rhombohedral LiScSe2 (R-3m); DFT (r2SCAN); F_vib including zero-point energy at 50 K: 31 meV atom⁻¹; F_vib including zero-point energy at 100 K: 28 meV atom⁻¹; F_vib including zero-point energy at 200 K: 10 meV atom⁻¹; F_vib including zero-point energy at 298 K: -19 meV atom⁻¹; F_vib including zero-point energy at 600 K: -151 meV atom⁻¹; F_vib including zero-point energy at 1000 K: -385 meV atom⁻¹
BeAl2S4 (I-42m); DFT (r2SCAN); F_vib including zero-point energy at 50 K: 59 meV atom⁻¹; F_vib including zero-point energy at 100 K: 58 meV atom⁻¹; F_vib including zero-point energy at 200 K: 48 meV atom⁻¹; F_vib including zero-point energy at 298 K: 31 meV atom⁻¹; F_vib including zero-point energy at 600 K: -59 meV atom⁻¹; F_vib including zero-point energy at 1000 K: -235 meV atom⁻¹